r²SCAN gives Ti2Ta2NbB6 (space group Cmmm) an elastic tensor component C11 of 589 GPa, an elastic tensor component C12 of 102 GPa, an elastic tensor component C13 of 158 GPa, an elastic tensor component C22 of 567 GPa, an elastic tensor component C23 of 136 GPa and an elastic tensor component C33 of 496 GPa.

r2SCAN+rVV10 gives Y2ZrSb3 (space group I4/mmm) an elastic tensor component C11 of 131 GPa, an elastic tensor component C12 of 75.4 GPa, an elastic tensor component C13 of 19.4 GPa, an elastic tensor component C33 of 192 GPa, an elastic tensor component C44 of 29.0 GPa and an elastic tensor component C66 of 83.3 GPa.

r2SCAN+rVV10 gives Pt2TiS6 (space group C2/m) an elastic tensor component C44 of 42.9 GPa, an elastic tensor component C55 of 10.8 GPa, an elastic tensor component C66 of 8.8 GPa, an elastic tensor component C15 of -0.3 GPa, an elastic tensor component C25 of 2.8 GPa and an elastic tensor component C35 of 14.2 GPa.

r²SCAN gives V2Ga5 (space group P4/mbm) an elastic tensor component C11 of 211 GPa, an elastic tensor component C12 of 67.0 GPa, an elastic tensor component C13 of 42.6 GPa, an elastic tensor component C33 of 238 GPa, an elastic tensor component C44 of 89.8 GPa and an elastic tensor component C66 of 75.8 GPa.

r2SCAN+rVV10 gives BiNbF10 (space group P-1) an elastic tensor component C44 of 8.5 GPa, an elastic tensor component C55 of 12.8 GPa, an elastic tensor component C66 of 11.0 GPa, an elastic tensor component C14 of 1.4 GPa, an elastic tensor component C15 of -0.4 GPa and an elastic tensor component C16 of -2.1 GPa.

r2SCAN+rVV10 and r2SCAN predicts that Rb2TeSe2 (space group Cmc2_1) has an elastic tensor component C11 of 37.8 GPa, an elastic tensor component C12 of 10.9 GPa, an elastic tensor component C13 of 9.5 GPa, an elastic tensor component C22 of 34.2 GPa, an elastic tensor component C23 of 9.6 GPa and an elastic tensor component C33 of 33.5 GPa.

r²SCAN predicts that Li2SO4·H2O (space group P21) has an elastic tensor component C44 of 29.8 GPa, an elastic tensor component C55 of 18.7 GPa, an elastic tensor component C66 of 15.4 GPa, an elastic tensor component C15 of -2.9 GPa, an elastic tensor component C25 of 3.7 GPa and an elastic tensor component C35 of 2.0 GPa.

r2SCAN+U gives Mg4FeO5 (space group P-1) an elastic tensor component C45 of -2.2 GPa, an elastic tensor component C46 of 3.2 GPa and an elastic tensor component C56 of -8.5 GPa.